Computed values

rhombohedral AcRb₂Se₂ in R3̄m | r2SCAN+rVV10 | net magnetic moment: 0.00 μB/formula unit